DFT results

hexagonal HgP2 in P63/mmc, No. 194 (temperature: 600, bands: hse06, carriers: holes, doping: 21) was studied in AMSET (r2SCAN's bands fitted to HSE06's, with spin-orbit coupling), where its fraction of hole scattering due to polar phonons in the pure crystal at 600 K equals 65 % and its polar optical phonon scattering rate of holes in the pure crystal at 600 K equals 4.6 per ps.